| Compound | Space group | Functional | Result |
|---|---|---|---|
| Sn2AsTe4 | C2/m | r2SCAN+rVV10 | cell volume V 435.3 Å³; number of atoms in the cell 14 |
| Cd3Zn2SSe4 | R3m | MACE-MPA-0+D3(BJ) (machine-learned potential) | cell volume V (hexagonal axes) 769.1 Å³; number of atoms in the cell 30 |
| CuAu-ordered Ga2PAs | P-4m2 | GFN1-xTB (tight binding) | cell volume 92.71 Å³; number of atoms in the cell 4 |
| Li5Zn2 | R-3m | PET-OMat-S (machine-learned potential) | unit cell volume (hexagonal axes) 337.2 Å³; number of atoms in the cell 21 |
| Ga₂In₃P₅ | R3m, rhombohedral | r2SCAN meta-GGA | volume of the unit cell (hexagonal axes) 706.2 Å³; number of atoms in the cell 30 |
| MnP-type IrSi | - | PET-OMAD-S (machine-learned potential) | unit cell volume (Z = 4) 111.8 Å³ |
| InCuAg₂ | P-6m2, hexagonal | r2SCAN+D3(BJ) | volume of the conventional unit cell (4 atoms) 68.28 Å³ |
| MoF₃ | Fd-3m, cubic | r2SCAN+U | cell volume (64 atoms) 1348 Å³; volume per atom 21.07 Å³ |
| AgLiCs₂Cl₄ | P4mm, tetragonal | DFT (PBE) | cell volume V 250.3 Å³; number of atoms in the cell 8; volume per atom 31.29 Å³ |
| Cu₃Au₅ | P4/mmm, tetragonal | PET-OMAD-S (machine-learned potential) | unit cell volume 119.1 Å³; number of formula units Z 1 |
| Pt₄Pd₂Ge₃ | Amm2, orthorhombic | DFT (PBE) | conventional cell volume 283.6 Å³; number of atoms in the cell 18 |
| InNa₂H₅ | P4/mmm, tetragonal | r2SCAN meta-GGA | cell volume V (Z = 1) 118.0 Å³ |
| Sn₂Mg₂Sr | I4/mmm, tetragonal | HISS | unit-cell volume 290.9 Å³; number of atoms in the cell 10 |
| Au3Ti8N6 | R3m | r2SCAN meta-GGA | cell volume V (hexagonal axes, 51 atoms) 600.3 Å³ |
| Na₄SiCO₆ | C2, monoclinic | MACE-MPA-0 (machine-learned potential) | volume of the conventional unit cell 319.3 Å³; number of formula units Z 2 |
| CuCo₂Ta₃ | P4/mmm, tetragonal | DFT (PBEsol) | volume of the conventional unit cell (Z = 1) 83.70 Å³; volume per atom 13.95 Å³ |